First-principles data

trigonal CeZnSiH (space group P3m1, No. 156)
functional: r2SCAN meta-GGA
net magnetic moment: 1.0 μB per formula unit